First-principles data

r2SCAN run on magnesium silicide Mg₂Si in Fm3̄m, #225, at 600 kelvin finished: lattice thermal conductivity = 5.9 W/m-K, phonon thermal conductivity of the isotopically pure crystal = 6.1 W/m-K, phonon thermal conductivity for a grain size of 100 nm = 4.7 W/m-K, thermal diffusivity due to phonons = 3.1 mm²/s, isochoric volumetric heat capacity = 1.90 MJ/(m³ K), heat-capacity-weighted anharmonic phonon linewidth as a percentage of frequency = 3.2
r2SCAN run on MnP-type PdSi in Pnma, #62, at 600 kelvin (remark: metallic, and in good metals electrons carry most of the heat; by r2SCAN, their part is 49 W/(m K) at 300 K; the lattice part leaves out scattering by electrons, so may be too high) finished: a-axis lattice thermal conductivity = 3.2 W/m-K, phonon thermal conductivity along b = 2.9 W/m-K, lattice thermal conductivity along [001] = 3.2 W/m-K
r2SCAN run on Zr3Ni4Bi2Sb2 in I-42m, at 600 K finished: lattice thermal conductivity = 3.1 W/m-K, phonon thermal conductivity of the isotopically pure crystal = 3.1 W/m-K, phonon thermal conductivity for a grain size of 100 nm = 2.1 W/m-K, thermal diffusivity due to phonons = 1.6 mm²/s, isochoric volumetric heat capacity = 1.96 MJ/(m³ K), heat-capacity-weighted anharmonic phonon linewidth as a percentage of frequency = 1.6
r2SCAN run on La3InCrS7 in P1, at 300 K finished: a-axis lattice thermal conductivity = 0.84 W/m-K, phonon thermal conductivity along b = 0.62 W/m-K, lattice thermal conductivity along [001] = 0.66 W/m-K
r²SCAN+rVV10 run on LaGaSe2 in Pm, at 300 K finished: lattice thermal conductivity = 3.5 W/m-K, phonon thermal conductivity of the isotopically pure crystal = 3.6 W/m-K, phonon thermal conductivity for a grain size of 100 nm = 2.5 W/m-K, thermal diffusivity due to phonons = 2.2 mm²/s, isochoric volumetric heat capacity = 1.62 MJ/(m³ K), heat-capacity-weighted anharmonic phonon linewidth as a percentage of frequency = 1.6
r2SCAN run on Zr₂N₂Se in P6₃/mmc, #194, at 600 kelvin finished: lattice thermal conductivity = 8.7 W/m-K, phonon thermal conductivity of the isotopically pure crystal = 9.1 W/m-K, phonon thermal conductivity for a grain size of 100 nm = 6.7 W/m-K, thermal diffusivity due to phonons = 3.4 mm²/s, isochoric volumetric heat capacity = 2.54 MJ/(m³ K), heat-capacity-weighted anharmonic phonon linewidth as a percentage of frequency = 2.1
r²SCAN+U run on lithium barium manganese oxide LiBaMnO₃ in Cmcm, #63, at 300 kelvin finished: lattice thermal conductivity = 3.3 W/m-K, phonon thermal conductivity of the isotopically pure crystal = 3.4 W/m-K, phonon thermal conductivity for a grain size of 100 nm = 2.7 W/m-K, thermal diffusivity due to phonons = 1.3 mm²/s, isochoric volumetric heat capacity = 2.63 MJ/(m³ K), heat-capacity-weighted anharmonic phonon linewidth as a percentage of frequency = 5.3
r²SCAN+rVV10 run on barium strontium magnesium telluride BaSrMgTe₃ in Pnma, #62, at 600 kelvin finished: lattice thermal conductivity = 0.57 W/m-K, phonon thermal conductivity of the isotopically pure crystal = 0.58 W/m-K, phonon thermal conductivity for a grain size of 100 nm = 0.53 W/m-K, thermal diffusivity due to phonons = 0.50 mm²/s, isochoric volumetric heat capacity = 1.16 MJ/(m³ K), heat-capacity-weighted anharmonic phonon linewidth as a percentage of frequency = 4.3
r2SCAN run on Cu₂FeSiS₄ in I4̄2m, #121, at 300 kelvin finished: lattice thermal conductivity = 7.5 W/m-K, phonon thermal conductivity of the isotopically pure crystal = 7.6 W/m-K, phonon thermal conductivity for a grain size of 100 nm = 3.3 W/m-K, thermal diffusivity due to phonons = 3.7 mm²/s, isochoric volumetric heat capacity = 2.03 MJ/(m³ K), heat-capacity-weighted anharmonic phonon linewidth as a percentage of frequency = 2.2
r²SCAN+U run on monoclinic TiO in C2/m, #12, at 600 kelvin finished: lattice thermal conductivity = 9.6 W/m-K, phonon thermal conductivity of the isotopically pure crystal = 9.7 W/m-K, phonon thermal conductivity for a grain size of 100 nm = 6.8 W/m-K, thermal diffusivity due to phonons = 2.8 mm²/s, isochoric volumetric heat capacity = 3.49 MJ/(m³ K), heat-capacity-weighted anharmonic phonon linewidth as a percentage of frequency = 1.7
r²SCAN+rVV10 run on potassium lanthanum chloride K₂LaCl₅ in Pnma, #62, at 300 kelvin finished: lattice thermal conductivity = 0.77 W/m-K, phonon thermal conductivity of the isotopically pure crystal = 0.77 W/m-K, phonon thermal conductivity for a grain size of 100 nm = 0.68 W/m-K, thermal diffusivity due to phonons = 0.53 mm²/s, isochoric volumetric heat capacity = 1.45 MJ/(m³ K), heat-capacity-weighted anharmonic phonon linewidth as a percentage of frequency = 4.6
r²SCAN+rVV10 run on magnesium cadmium telluride MgCd₂Te₃ in Cc, #9, at 300 kelvin finished: a-axis lattice thermal conductivity = 3.6 W/m-K, phonon thermal conductivity along b = 3.3 W/m-K, lattice thermal conductivity along [001] = 3.5 W/m-K
r2SCAN run on high-temperature clinoenstatite (MgSiO₃) in C2/c, #15, at 300 kelvin finished: a-axis lattice thermal conductivity = 7.0 W/m-K, phonon thermal conductivity along b = 6.2 W/m-K, lattice thermal conductivity along [001] = 12 W/m-K; vs experimental value: MgSiO3 (enstatite, Pbca): thermal conductivity 4.34 W/(m K) (293 K)
r2SCAN run on FeGe in C2/m, at 300 K (remark: metallic, and in good metals electrons carry most of the heat; the lattice part leaves out scattering by electrons, so may be too high) finished: lattice thermal conductivity = 4.6 W/m-K, phonon thermal conductivity of the isotopically pure crystal = 4.6 W/m-K, phonon thermal conductivity for a grain size of 100 nm = 3.6 W/m-K, thermal diffusivity due to phonons = 1.7 mm²/s, isochoric volumetric heat capacity = 2.73 MJ/(m³ K), heat-capacity-weighted anharmonic phonon linewidth as a percentage of frequency = 1.8
r2SCAN run on tetragonal inverse spinel Zn₂GeO₄, at 600 kelvin finished: a-axis lattice thermal conductivity = 5.1 W/m-K, phonon thermal conductivity along b = 5.1 W/m-K, lattice thermal conductivity along [001] = 5.8 W/m-K
r2SCAN run on Li2GeO3 in Cmc21, at 600 K finished: lattice thermal conductivity = 6.0 W/m-K, phonon thermal conductivity of the isotopically pure crystal = 6.0 W/m-K, phonon thermal conductivity for a grain size of 100 nm = 4.5 W/m-K, thermal diffusivity due to phonons = 1.7 mm²/s, isochoric volumetric heat capacity = 3.55 MJ/(m³ K), heat-capacity-weighted anharmonic phonon linewidth as a percentage of frequency = 3.7
r2SCAN run on Rb₂Pt(IO₃)₆ in R3̄, #148, at 600 kelvin finished: lattice thermal conductivity = 0.92 W/m-K, phonon thermal conductivity of the isotopically pure crystal = 0.92 W/m-K, phonon thermal conductivity for a grain size of 100 nm = 0.86 W/m-K, thermal diffusivity due to phonons = 0.39 mm²/s, isochoric volumetric heat capacity = 2.39 MJ/(m³ K), heat-capacity-weighted anharmonic phonon linewidth as a percentage of frequency = 6.2
r²SCAN+U run on Sr2MnAsO6 in I4/m, at 300 K finished: lattice thermal conductivity = 5.3 W/m-K, phonon thermal conductivity of the isotopically pure crystal = 5.3 W/m-K, phonon thermal conductivity for a grain size of 100 nm = 4.1 W/m-K, thermal diffusivity due to phonons = 1.9 mm²/s, isochoric volumetric heat capacity = 2.87 MJ/(m³ K), heat-capacity-weighted anharmonic phonon linewidth as a percentage of frequency = 2.6
r²SCAN+rVV10 run on ordered CdSe₀.₅S₀.₅ in I4̄2d, #122, at 300 kelvin finished: lattice thermal conductivity = 6.1 W/m-K, phonon thermal conductivity of the isotopically pure crystal = 6.2 W/m-K, phonon thermal conductivity for a grain size of 100 nm = 2.7 W/m-K, thermal diffusivity due to phonons = 4.2 mm²/s, isochoric volumetric heat capacity = 1.47 MJ/(m³ K), heat-capacity-weighted anharmonic phonon linewidth as a percentage of frequency = 2.0
r2SCAN run on calcium hafnium tungsten oxide CaHfWO₆ in P3̄1c, #163, at 300 kelvin finished: a-axis lattice thermal conductivity = 5.4 W/m-K, phonon thermal conductivity along b = 5.4 W/m-K, lattice thermal conductivity along [001] = 2.5 W/m-K
r2SCAN run on cotunnite-type ThS₂, at 300 kelvin finished: lattice thermal conductivity = 2.6 W/m-K, phonon thermal conductivity of the isotopically pure crystal = 2.6 W/m-K, phonon thermal conductivity for a grain size of 100 nm = 1.9 W/m-K, thermal diffusivity due to phonons = 1.5 mm²/s, isochoric volumetric heat capacity = 1.69 MJ/(m³ K), heat-capacity-weighted anharmonic phonon linewidth as a percentage of frequency = 2.2
r2SCAN run on beta-SbO₂ in C2/c, #15, at 600 kelvin finished: lattice thermal conductivity = 4.8 W/m-K, phonon thermal conductivity of the isotopically pure crystal = 4.8 W/m-K, phonon thermal conductivity for a grain size of 100 nm = 3.5 W/m-K, thermal diffusivity due to phonons = 1.6 mm²/s, isochoric volumetric heat capacity = 2.97 MJ/(m³ K), heat-capacity-weighted anharmonic phonon linewidth as a percentage of frequency = 3.2
r²SCAN+rVV10 run on barium aluminum arsenide Ba₃AlAs₃ in Cmce, #64, at 600 kelvin finished: a-axis lattice thermal conductivity = 0.63 W/m-K, phonon thermal conductivity along b = 0.61 W/m-K, lattice thermal conductivity along [001] = 0.66 W/m-K
r2SCAN run on KPO₃NH₃ in P2₁/c, #14, at 300 kelvin finished: a-axis lattice thermal conductivity = 2.1 W/m-K, phonon thermal conductivity along b = 1.4 W/m-K